MgBe₂P₂ in P3̄m1, trigonal, V_Be[0], 45-atom cell, μi = μi(pure element); HSE06 (remark: doubtful: it includes the strain energy of another functional's geometry); formation energy: 2.63 eV
Ag2PbMnBr8 in P2/m; r2SCAN+U+rVV10; Drude plasma energy ħΩ_p: 1.24 eV; √⟨v_F²⟩: 1.70 ×10⁵ m/s; electrical resistivity times electron MFP: 59.6 ×10⁻¹⁶ Ω m²; plasma frequency along the direction where it is lowest: 0.56 eV; plasma frequency along the direction where it is highest: 1.51 eV; ρλ product along the best axis: 40.4 ×10⁻¹⁶ Ω m²
AlNb₂Mo₃ in P2/m, monoclinic; r2SCAN; D(E) averaged from about 0.4 eV below to about 0.4 eV above EF: 0.791 states/eV per atom
MnGeP₂ in I4̄2d, tetragonal; revPBE+D3 (remark: D3 may have made this false); unit cell dimension a: 5.445 Å; lattice constant c: 10.257 Å
junction between Ge0.5Si0.5 and Si0.28125Ge0.65625Sn0.0625 (substrate: Ge0.5Si0.5(001)); HSE06 with spin–orbit coupling; CBO (Si0.28125Ge0.65625Sn0.0625 − Ge0.5Si0.5): 0.094 eV; VBO (Ge0.5Si0.5 − Si0.28125Ge0.65625Sn0.0625): -0.373 eV; calculated Eg(Si₀.₅Ge₀.₅): 0.968 eV; calculated Eg(Si₀.₂₈₁₂₅Ge₀.₆₅₆₂₅Sn₀.₀₆₂₅): 0.689 eV
tetragonal TiAlN₂(110) [rock salt (100)]/cubic CdS(110) contact, coincidence cell 2; r2SCAN+rVV10 with HSE06 band edges (remark: this method failed a lab check: a barrier's change between two metals on one substrate); n-type barrier height: 0.0892 eV; p-type barrier height: 2.02 eV
NaBiS₂ in Ccc2, orthorhombic; r2SCAN; formation enthalpy: -0.87 eV per atom
La₂AlSi₂ in Pbam, orthorhombic; r2SCAN; La 5d partial density of states at the Fermi level per eV per La atom: 0.49; La 4f partial density of states at the Fermi level per eV per La atom: 0.082; Al 3p partial density of states at the Fermi level per eV per Al atom: 0.21; Si 3p partial density of states at the Fermi level per eV per Si atom: 0.14
HfTe₂ in P6₃mc, hexagonal; r2SCAN+rVV10; electric field gradient (EFG) Vzz at hafnium nuclei: -10.1 ×10²¹ V/m²; EFG asymmetry (Hf): 0.00; Hf quadrupolar coupling magnitude: 821 MHz; highest Hf NQR frequency: 176 MHz
PrCuSn2 in Cmcm; r2SCAN; DOS at EF: 0.19 per eV per atom
VIrPd₂ in Ama2, orthorhombic; r2SCAN; V 3d PDOS per atom integrated over occupied states: 3.7; occupied V 3d band centre relative to EF: -2.30 eV; Ir 5d PDOS per atom integrated over occupied states: 7.9; occupied Ir 5d band centre relative to EF: -3.40 eV; Pd 4d PDOS per atom integrated over occupied states: 9.2; occupied Pd 4d band centre relative to EF: -3.59 eV
MoNi9Al2 in P4/mmm; r2SCAN; formation enthalpy: -0.30 eV per atom